Crystal; Theory; Energy difference ΔE with respect to the starting configuration [eV]
Si(001) slab with an additional 2 B and 4 H (model 787728); DFT-r2SCAN; -4.66
SiO2: α-quartz with 1 F and 2 H added, in charge state −1, structure 9722ab; PBEsol; -1.25
HfO2: the (−111) surface of monoclinic HfO2 with 5 F and 1 H added, and 2 O removed, structure 4c34fa; PBEsol; -0.34
InP: InP with 2 N added, and 2 In and 1 P removed, structure c0bc5c; PBEsol; 0.71